[r2SCAN] BaIr4Ge6 (I-42m): formation energy from the elements = -0.4 eV/atom
[r²SCANh] trigonal InSbSe (P3m1): theoretical band gap = 0.9 eV
[r²SCAN+rVV10] trigonal Ta₃SeBr₇ (P3m1): average partial charge on tantalum by Bader partitioning = 1.54 e, average partial charge on selenium by Bader partitioning = -0.73 e, average partial charge on bromine by Bader partitioning = -0.55 e
[r2SCAN] trigonal K₃LiZn₂F₉ (P3̄m1): Fermi-level density of states = 0.19 per eV per atom
[r²SCAN+SOC] tetragonal IrRh₂ (001) surface (I4₁/amd), 5.7 Å film (remark: doubtful: it includes the strain energy of another functional's geometry): γ_surf = 2.9 J/m2
[r2SCAN] monoclinic Sr₂AlSi₂ (C2/m): C46 = -5.4 GPa
[r²SCAN with HSE06 band edges] triclinic Ag₃Cu₃P₂S₈ (P1), strontium dopant on a silver site, site 1a at 0 0 0, in the growth that favours it most (remark: further charges may be stable): formation energy E_f of the defect with charge +1 for a Fermi level at the top of the valence band = 0.56 eV, formation energy E_f of the defect with charge -1 for a Fermi level at the top of the valence band = 4.04 eV
[r2SCAN] orthorhombic Li₂AgCuS₂ (Ibam): convex hull distance ΔE_hull = 29 meV/atom, atomisation energy per atom = 3.46 eV/atom, density = 4.08 g/cm3
[PBEsol] Ti3Ta3V2C4 (P3m1), Mo substituting for Ta (site 2 of 3), 1 in 12: D(E) averaged from about 0.4 eV below to about 0.4 eV above E_F = 0.726 states/eV per atom, spin polarization P close to the Fermi level = 11.07 %, net spin magnetic moment per cell = 10.83 μ_B, maximum local spin moment = 1.302 μ_B
[HSE06] tetragonal TiMoCu₄Ag₂ (P4̄m2): atomic volume = 15 Å^3/atom
[r²SCAN+rVV10] monoclinic C₁₃H₁₇FO₂ (C2): zz component of the F electric-field-gradient tensor in its principal axis system = 27.3 ×10²¹ V/m², quadrupole asymmetry parameter for fluorine = 0.16
[r2SCAN] orthorhombic Ca₂Pd₂P (Immm): plasma frequency = 3.70 eV, rms band velocity at the Fermi level = 7.27 ×10⁵ m/s, product of resistivity and mean free path = 27.8 ×10⁻¹⁶ Ω m², lowest plasma frequency ω_p = 0.34 eV, largest principal plasma frequency = 6.10 eV, ρ_0λ along the best axis = 10.7 ×10⁻¹⁶ Ω m²
[PBEsol] tetragonal BaGaAlSe₄ (P4/nbm): lowest Γ-point phonon frequency excluding acoustic modes (imaginary reported as negative) = 31.96 cm⁻¹
[r²SCAN+D3] γ-Ge₃N₄: c33 = 414 GPa, c44 = 247 GPa, c66 = 247 GPa
[HSE06] trigonal BaCu₂SnS₄ (P3₁21), antimony dopant on a tin site: E(+/0) - E_VBM = 0.93 eV, E_CBM - E(+/0) = 0.67 eV, E(0/-) - E_VBM = 1.03 eV, E_CBM - E(0/-) = 0.57 eV
[r²SCAN+rVV10] RbHgIF2 (P21/m): energy offset between the first and second valence bands = 0.00 eV
[r2SCAN] tetragonal Ca₂LaGaO (P4/mmm): zz component of the O electric-field-gradient tensor in its principal axis system = -1.01 ×10²¹ V/m², quadrupole asymmetry parameter for oxygen = 0.00, absolute value of eQV_zz/h at the oxygen nucleus = 0.624 MHz, highest zero-field quadrupole resonance frequency of the O nuclei = 0.187 MHz
[r2SCAN] monoclinic CaP₂O₆ (Cc): band gap pressure coefficient = 60.8 meV/GPa, theoretical volume deformation potential of the band gap a_V = -3.74 eV, theoretical hydrostatic deformation potential of the lowest direct gap (dE/d ln V) = -3.80 eV, incompressibility K = 61.6 GPa
[r2SCAN] rhombohedral SrAg₄P₂ (R3̄m): imaginary dielectric function ε_2 (interband only) at 3 eV = 12, imaginary dielectric function ε_2 (interband only) at 5 eV = 7.9
[HSE06] monoclinic Ca₄SbI₅ (C2/m): theoretical E_g^dir = 2.22 eV, theoretical band gap with SOC = 2.10 eV, theoretical direct gap E_g,dir with spin-orbit coupling included = 2.16 eV
[r²SCAN+U] monoclinic InVF₄ (C2/c): band gap pressure coefficient = -153 meV/GPa, theoretical volume deformation potential of the band gap a_V = 5.25 eV, theoretical hydrostatic deformation potential of the lowest direct gap (dE/d ln V) = 5.15 eV, volume dependence of the magnetic moment, ∂ln m/∂ln V = 0.01, incompressibility K = 34.2 GPa
[r2SCAN] Ce4US10 (I4/m): uranium site moment = 1.77 μ_B
[r²SCAN+rVV10] InAlAs2 (Pna21), (010) surface: γ_surf = 0.8 J/m2
[r2SCAN] tetragonal AgAuO₂ (I4₁22): wavelength of the reflectance dip = 570 nm, reflectivity at the dip = 17 %
[PBEsol] Pd2PtTe3Se3 (R3): formation energy from the elements = -0.4 eV/atom
[r2SCAN] rhombohedral ZnCd₄S₂Se₃ (R3m), +1% biaxial strain in the (0001) plane: lowest Γ-point phonon frequency excluding acoustic modes (imaginary reported as negative) = 25.79 cm⁻¹
[PBEsol] orthorhombic BeCd₂Zn₂Te₅ (Imm2): lowest Γ-point phonon frequency excluding acoustic modes (imaginary reported as negative) = 31.63 cm⁻¹
[r2SCAN] cubic LaGe (F4̄3m): density = 4.452 g/cm3, mean nearest-neighbor separation = 2.948 Å, cell length a = 6.808 Å, shortest La–X distance (X any atom) = 2.948 Å
[r2SCAN] tetragonal PtAlCrO₆ (P4₂nm), at 300 K: frequency ω at which the normalized cumulative κ_L of 100 nm grains reaches 50% = 120 cm⁻¹, frequency ω at which the normalized cumulative κ_L of 100 nm grains reaches 90% = 277 cm⁻¹
[r²SCAN+rVV10] monoclinic Mg₂HgTe₃ (Cc): shear modulus = 13 GPa, elastic modulus = 35 GPa
[r2SCAN] hexagonal TaSi₂, paired Si-on-Ta and Ta-on-Si antisites, charge: 0: formation energy of a close antisite pair = 4.89 eV
[r2SCAN] trigonal MgYRh₂Ga₂ (P3̄m1): D(E) averaged from about 0.2 eV below to about 0.2 eV above E_F = 0.311 states/eV per atom, Hill shear modulus = 55.52 GPa, VRH-averaged elastic modulus E = 142.3 GPa, c11 = 220.9 GPa, c12 = 87.66 GPa, c13 = 63.21 GPa